DFT results

Task: estimate the DFT (PBE) result for Cs1 La1 O6 Zr2 [Amm2].
Answer: conventional cell volume (Z = 2) 299.5 Å³

Q: What does MACE-MPA-0 (machine-learned potential) give for C1 Ge2 Sn1 [R3m]?
A: The unit-cell volume (hexagonal axes) is 234.3 Å³ and the number of atoms in the cell is 12.

Task: estimate the DFT (PBEsol) result for rock-salt ZrC [Fm-3m].
Answer: volume of the unit cell (Z = 4) 101.8 Å³ and volume per atom 12.72 Å³

Q: What does DFT (r2SCAN) give for V1 W7 [R-3m]?
A: The unit cell volume (hexagonal axes, Z = 6) is 747.8 Å³ and the volume per atom is 15.58 Å³.

Task: estimate the DFT (r2SCAN) result for Cu8 Si1 [I4/mmm].
Answer: unit cell volume (Z = 2) 207.2 Å³

Task: estimate the MACE-MPA-0 (machine-learned potential) result for Ag1 K1 O2 [Cmcm].
Answer: volume of the unit cell (16 atoms) 326.6 Å³

Q: What does DFT (r2SCAN) give for Hf3 Ni1 Sb2 Ti3 [P-62m]?
A: The cell volume is 173.0 Å³ and the number of formula units Z is 1.

Q: What does DFT (r2SCAN) give for Fe5 Zn4 [I4/mmm]?
A: The conventional cell volume (Z = 2) is 225.2 Å³.